First-principles data

crystal  symmetry  case  functional  remark  result
LiNaBi2Te4  P2/m  -  HSE06  -  calculated direct band gap 1.748 eV
As₆Mg₄SbV  Cm  -  PET-OMAD-S (machine-learned potential)  -  ΔHf -0.18 eV/atom
Ta₆CoB₂ (tantalum cobalt boride)  P6̄2m  (202̄1) surface plane, NSP calculation  r2SCAN  -  work function Φ 4.13 eV
Er(101̄1)/TaNi₃(100) junction  -  -  r²SCAN+rVV10  -  work of separation W_sep 3.74 J m⁻²; minimum distance across the interface d_min 2.49 Å; contact potential -1.69 eV
Rb₂Se₂ (rubidium selenide)  P6̄2m  -  r²SCAN+SOC  The undoped crystal's own electrons and holes change the coefficient by 10 μV/K or more up to 10¹⁹ per cm³ at 900 K, and the second set's often at heavier doping and lower temperature too. Those values hang on the gap, and on giving electrons and holes the same relaxation time. r2SCAN usually makes a gap too narrow. HSE06 gives these bands a gap of 1.74 eV  thermopower S (undoped, a direction, 600 K) -555 uV/K; thermopower S (undoped, a direction, 900 K) -384 uV/K; undoped c-axis Seebeck coefficient at 600 K -810 uV/K; undoped c-axis Seebeck coefficient at 900 K -608 uV/K
amorphous Ge17Se55S28  -  -  r²SCAN+rVV10  a learned potential made the glass  specific heat capacity in the harmonic approximation at 500 K 0.374 kJ/(kg K); specific heat capacity in the harmonic approximation at 600 K 0.377 kJ/(kg K)
LaTaO4  I41/a  +3.6% biaxial strain in the (001) plane  PBEsol  -  calculated direct band gap 4.584 eV
PtS (platinum sulfide)  P4₂/m  (100) surface plane, outermost layer Pt, subsurface 2 S and, on the other side, outermost layer 2 S, subsurface 3 Pt  r2SCAN  -  surface energy averaged over both terminations 1.44 J m⁻²; mean direction-averaged surface stress (tensile positive) 0.4 N/m